Computed values

With PET-OMat-S (machine-learned potential), we obtain for Cd3Y2Pb3 (space group P-6m2) a unit cell volume (8 atoms) of 235.9 Å³.
With HSE06, we obtain for SnAl4As2Se (space group I-42m, tetragonal) (remark: doubtful: two programs disagree under PBEsol) a unit cell volume (Z = 2) of 397.5 Å³.
Calculations on GaAgSi3H2Cl3 (space group P-1, triclinic) with r2SCAN yield a unit cell volume (20 atoms) of 420.2 Å³.
Calculations on Ag2SbAlSe4 (space group Ama2, orthorhombic) with r2SCAN yield a unit cell volume of 885.5 Å³ and a number of atoms in the cell of 32.
With r2SCAN+rVV10, we obtain for lithium magnesium nitride (LiMgN) (space group P42/mmc, tetragonal) a unit cell volume of 61.26 Å³ and a number of atoms in the cell of 6.
Calculations on InGaTe3 (space group C2) with MACE-MPA-0 (machine-learned potential) yield a unit cell volume of 701.6 Å³ and a number of formula units Z of 4.
Calculations on PtKAs (space group P213, cubic) with r2SCAN+rVV10 yield a unit cell volume of 294.6 Å³ and a number of formula units Z of 4.
With PET-OMat-S (machine-learned potential), we obtain for vanadium monoselenide (VSe) (space group P63/mmc, hexagonal) (remark: not the ground state) a unit cell volume of 71.74 Å³ and a number of atoms in the cell of 4.
Calculations on InZnLiSe3 (space group P1, triclinic) with HSE06 yield a unit cell volume of 151.1 Å³ and a number of atoms in the cell of 6.
With revPBE+D3, we obtain for rutile tin dioxide (space group P42/mnm, tetragonal) a unit cell volume (6 atoms) of 77.09 Å³.
Calculations on TaH (space group P4/nmm) with r2SCAN yield a unit cell volume (Z = 2) of 40.96 Å³.
With r2SCAN+rVV10, we obtain for C10H10FeN12O2 (space group P21/c, monoclinic) a unit cell volume of 649.6 Å³ and a number of formula units Z of 2.